Compound & Space group & Functional & Result \\
\hline
Mg3Al & Imm2 & r2SCAN & colour CIELAB (L*) 95; colour CIELAB (a*) 0.00; colour CIELAB (b*) 0.00; colour CIELAB (C*) 0.00 \\
WLa$_6$O$_{12}$ & R-3 & Boltzmann equation in r2SCAN & share of the lattice thermal conductivity that is tunnelling between modes at 300 K by the Boltzmann equation in r2SCAN 12.13 %; ratio of the best direction's lattice thermal conductivity to the worst's at 300 K by the Boltzmann equation in r2SCAN 1.23; lattice thermal conductivity in its worst direction at 300 K by the Boltzmann equation in r2SCAN 3.25 W/(m K); mean width of the phonons, as a share of their frequency, at 300 K by the Boltzmann equation in r2SCAN 2.78 %; mean lattice thermal conductivity at 300 K by the Boltzmann equation in r2SCAN 3.50 W/(m K) \\